MgInAlF6 (space group P312) / r²SCAN / Kurtz–Perry effective second-harmonic generation coefficient d$_{KP}$ 0.27 pm/V / max. d$_{SHG}$ (all polarizations parallel) 0.39 pm/V / Miller's rule coefficient Δ 0.115 pm/V
SrLaAsS (space group R3m) / r²SCAN / Kurtz–Perry effective second-harmonic generation coefficient d$_{KP}$ 17.2 pm/V / max. d$_{SHG}$ (all polarizations parallel) 23.9 pm/V / Miller's rule coefficient Δ 0.059 pm/V
Ga1 S3 Y1 (space group Ama2, no. 40) / r²SCAN / Kurtz–Perry effective second-harmonic generation coefficient d$_{KP}$ 7.67 pm/V / max. d$_{SHG}$ (all polarizations parallel) 11.3 pm/V / Miller's rule coefficient Δ 0.118 pm/V
Ba8 Hf1 O24 Ti7 (space group I4mm, no. 107) / r²SCAN / Kurtz–Perry effective second-harmonic generation coefficient d$_{KP}$ 10.0 pm/V / max. d$_{SHG}$ (all polarizations parallel) 12.0 pm/V / Miller's rule coefficient Δ 0.121 pm/V